First-principles data

Task: estimate the r2SCAN+rVV10 result for PbPoF6 in Fm-3m.
Answer: cell volume (32 atoms) 766.1 Å³ and volume per atom 23.94 Å³

Q: What does r2SCAN+rVV10 give for GaCu2Sr in R-3m?
A: The conventional cell volume (hexagonal axes) is 245.0 Å³ and the number of formula units Z is 3.

Q: What does r2SCAN+U+rVV10 give for CoCuTl2O4 in Fddd?
A: The unit cell volume (Z = 8) is 1230 Å³.

Q: What does r2SCAN give for LaTl2 in Cmmm?
A: The cell volume V (12 atoms) is 358.2 Å³.

Q: What does r2SCAN+rVV10 give for ZnAlSbTe in Pmc21?
A: The unit cell volume (Z = 4) is 458.6 Å³.

Q: What does HSE06 give for ZnCuPdLa in R3m?
A: The unit-cell volume (hexagonal axes, 12 atoms) is 245.5 Å³.

Task: estimate the LDA result for WNbSi4 in C2/m.
Answer: unit cell volume 164.2 Å³ and number of formula units Z 2

Task: estimate the WC result for Ba3Mg2Cu2P4 in P-3m1.
Answer: unit cell volume 259.4 Å³, number of formula units Z 1 and volume per atom 23.58 Å³

Q: What does EAM (force field) give for Al5Co6Ta in Cmmm?
A: The volume of the unit cell (Z = 2) is 322.4 Å³.

Task: estimate the r2SCAN result for Heusler SnHfCo2 in Fm-3m.
Answer: unit cell volume 240.8 Å³ and number of formula units Z 4

Task: estimate the Stillinger-Weber (force field) result for ordered HgSe0.4Te0.6 in R3m.
Answer: unit cell volume (hexagonal axes) 941.8 Å³ and number of atoms in the cell 30

Task: estimate the HSE06 result for LuRb3Br4Cl2 in P-1.
Answer: unit-cell volume (10 atoms) 389.6 Å³